Calculated properties

When Zr9Ni11 (I4/m) is calculated with r2SCAN, the cell volume (Z = 2) is 634.8 Å³.

When Ca6LaCu3 (P63mc) is calculated with PBE, the conventional cell volume is 619.4 Å³, the number of atoms in the cell is 20 and the volume per atom is 30.97 Å³.

When Al3As4GaGe4O24 (P-3) is calculated with r2SCAN+rVV10, the unit cell volume is 327.2 Å³, the number of formula units Z is 1 and the volume per atom is 9.090 Å³.

When LaTeBr (Pmmn) is calculated with r2SCAN+D4, the unit cell volume is 238.9 Å³ and the number of atoms in the cell is 6.

When CuMoTi2 (P4/mmm) is calculated with PET-OMat-S (machine-learned potential), the cell volume is 61.08 Å³ and the number of atoms in the cell is 4.

We ran PET-OMat-S (machine-learned potential) on Hf3Au (P4/mmm) and found that its volume of the conventional unit cell (4 atoms) is 83.46 Å³.

When CuScSi (P63/mmc) is calculated with r2SCAN, the unit-cell volume (Z = 2) is 95.16 Å³ and the volume per atom is 15.86 Å³.

We ran r2SCAN on Mn2NZn (Cmcm) and found that its cell volume V (16 atoms) is 188.6 Å³ and its volume per atom is 11.79 Å³.

When Cd4SeTe6Zn3 (R3m) is calculated with PET-MAD-S 1.6 (machine-learned potential), the cell volume V (hexagonal axes) is 1317 Å³ and the number of atoms in the cell is 42.

When AuBa2FO2 (R-3m) is calculated with PBEsol+D3, the unit cell volume (hexagonal axes, Z = 3) is 390.2 Å³.

We ran r2SCAN on NiSi2Th (Cmcm) and found that its unit-cell volume is 277.0 Å³ and its number of atoms in the cell is 16.

We ran r2SCAN on LaMgO4Y (P-3m1) and found that its unit-cell volume is 197.3 Å³, its number of formula units Z is 2 and its volume per atom is 14.09 Å³.

When SrTl (Pm-3m) is calculated with MACE-MPA-0 (machine-learned potential), the unit cell volume (Z = 1) is 69.88 Å³.

When NOSe2Sm3 (C2/m) is calculated with r2SCAN, the volume of the conventional unit cell is 621.6 Å³, the number of formula units Z is 4 and the volume per atom is 22.20 Å³.

When Co3Si (Pm-3m) is calculated with PBEsol, the unit-cell volume is 40.59 Å³ and the number of formula units Z is 1.

We ran PBE on AsDy4Ni (P4/mcc) and found that its cell volume (12 atoms) is 298.1 Å³ and its volume per atom is 24.84 Å³.

We ran MACE-MPA-0 (machine-learned potential) on LaY3Co4 (Imm2) and found that its conventional cell volume (16 atoms) is 333.9 Å³ and its volume per atom is 20.87 Å³.

When TeSeO4 (C2221) is calculated with r2SCAN, the volume of the conventional unit cell (Z = 4) is 348.7 Å³ and the volume per atom is 14.53 Å³.

When FeNi5 (P4/mmm) is calculated with HSEsol, the conventional cell volume (6 atoms) is 64.44 Å³.

When C2InLa6Sb (Fm-3m) is calculated with PBEsol, the volume of the unit cell (40 atoms) is 1088 Å³.

When Ga6InP3Sb4 (R3m) is calculated with PET-OMat-S (machine-learned potential), the volume of the unit cell (hexagonal axes, Z = 3) is 1126 Å³ and the volume per atom is 26.81 Å³.

We ran PBEsol on RhS2Te (C2/m) and found that its unit cell volume (8 atoms) is 165.0 Å³.

We ran r2SCAN+U+rVV10 on Al5Cu5GeO12 (Pm) and found that its unit cell volume (46 atoms) is 460.0 Å³.

When CeGd4P5 (C2/m) is calculated with r2SCAN, the unit cell volume (Z = 2) is 480.8 Å³.

We ran PET-OMat-S (machine-learned potential) on Ni2RuSi5Ti (P3m1) and found that its cell volume is 129.1 Å³ and its number of atoms in the cell is 9.

When In2NP (P-4m2) is calculated with LDA, the conventional cell volume is 77.29 Å³ and the number of formula units Z is 1.

We ran r2SCAN+rVV10 on As2CaPd2 (I4/mmm) and found that its conventional cell volume (Z = 2) is 186.8 Å³.

We ran HSE06 on AgMgZn2 (I4/mmm) and found that its conventional cell volume is 133.1 Å³ and its number of atoms in the cell is 8.

When NiSiV (Imma) is calculated with SCAN, the conventional cell volume (12 atoms) is 138.1 Å³ and the volume per atom is 11.51 Å³.

We ran HSE06 on Cd7MgO8 (P3m1) and found that its volume of the conventional unit cell is 250.6 Å³ and its number of formula units Z is 1.

When KNb3O9Rb2 (P3m1) is calculated with HSE06, the volume of the unit cell (Z = 1) is 201.1 Å³ and the volume per atom is 13.41 Å³.

We ran r2SCAN+U on Sr2Pb2YCu3O8 (Pmna) and found that its cell volume V is 460.5 Å³ and its number of formula units Z is 2.